Calculated properties

Compound	Space group	Theory	Result
Sc3HfN4	Pm-3m, cubic	r2SCAN	unit cell volume 90.80 Å³; number of formula units Z 1; volume per atom 11.35 Å³
Mg2AlSbN4	Pmn21, orthorhombic	PBEsol	volume of the conventional unit cell 201.6 Å³; number of atoms in the cell 16; volume per atom 12.60 Å³
Ni2Te	Cmcm	r2SCAN+rVV10	unit cell volume 207.2 Å³; number of atoms in the cell 12
NaPb2MnBr8	P2/m, monoclinic	r2SCAN+U+rVV10	cell volume V (12 atoms) 378.7 Å³; volume per atom 31.56 Å³
MnFe2Ni8	C2/m	MEAM (force field)	conventional cell volume 248.5 Å³; number of formula units Z 2; volume per atom 11.29 Å³
As2Te2S	R-3m, rhombohedral	r2SCAN+D4	conventional cell volume (hexagonal axes, Z = 3) 386.7 Å³; volume per atom 25.78 Å³
Lu2AgCuTe4	Cm, monoclinic	r2SCAN+rVV10	cell volume 446.7 Å³; number of atoms in the cell 16
Li2PdAu	Fm-3m	LDA	conventional cell volume (16 atoms) 203.4 Å³; volume per atom 12.71 Å³
HfTiO4	Pmn21	r2SCAN	cell volume V (12 atoms) 112.8 Å³
Ca2Ga2S5	P-3m1, trigonal	r2SCAN+rVV10	conventional cell volume (Z = 1) 202.3 Å³
AlB3P4	Imm2, orthorhombic	PET-OMat-S+D3(BJ) (machine-learned potential)	conventional cell volume (Z = 2) 280.5 Å³
Ta3Sn	Pm-3n	AM05	unit cell volume 145.4 Å³; number of formula units Z 2
ordered CGe0.5Si3.5	Imm2, orthorhombic	PBEsol	cell volume V (20 atoms) 319.2 Å³
Mg2PtSn	P63/mmc, hexagonal	r2SCAN	cell volume 155.9 Å³; number of formula units Z 2; volume per atom 19.49 Å³
BiSbTe3	R3m, rhombohedral	vdW-DF-cx	volume of the unit cell (hexagonal axes, 15 atoms) 493.0 Å³
Ta2SiS	Amm2, orthorhombic	PBE	conventional cell volume 402.1 Å³; number of atoms in the cell 24; volume per atom 16.75 Å³
PrAgOSe	P4/nmm, tetragonal	r2SCAN	unit cell volume 158.4 Å³; number of formula units Z 2
Fe2CoPd3	P2/m	PBEsol	unit cell volume 78.18 Å³; number of atoms in the cell 6
Zr4CN2	Imma, orthorhombic	PET-OMAD-S (machine-learned potential)	unit cell volume 388.3 Å³; number of atoms in the cell 28
V3As2Se3	Cm, monoclinic	r2SCAN+rVV10	cell volume 593.6 Å³; number of formula units Z 4; volume per atom 18.55 Å³
ScMn8Ge4	P6/mmm	r2SCAN	unit cell volume (Z = 1) 185.1 Å³
zinc-blende SiGe	-	r2SCAN	volume of the unit cell 171.2 Å³; number of formula units Z 4
ZrTiCSe	R3m, rhombohedral	LDA	unit-cell volume (hexagonal axes, Z = 3) 171.8 Å³
ScIn2Te2S2	Cm	PET-OMAD-S (machine-learned potential)	cell volume V 364.4 Å³; number of atoms in the cell 14
TiW	Cmmm, orthorhombic	r2SCAN	volume of the unit cell 64.19 Å³; number of atoms in the cell 4
Hf3NbCN3	Pm-3m, cubic	PBEsol	conventional cell volume (Z = 1) 91.04 Å³
YAu2AgGa2	P-3m1	PBEsol	volume of the unit cell 110.6 Å³; number of atoms in the cell 6
LiMoOsAl	F-43m, cubic	LDA	unit cell volume 214.5 Å³; number of atoms in the cell 16
InGaMgO4	R3m, rhombohedral	LDA	cell volume V (hexagonal axes) 241.9 Å³; number of formula units Z 3; volume per atom 11.52 Å³
Co3WN5	P-1, triclinic	r2SCAN	unit cell volume (72 atoms) 925.2 Å³
LaZnSbO	P4/nmm, tetragonal	r2SCAN	conventional cell volume (Z = 2) 171.6 Å³; volume per atom 21.45 Å³
Ca3Ni3In	Pnma, orthorhombic	PBE	volume of the conventional unit cell (28 atoms) 597.0 Å³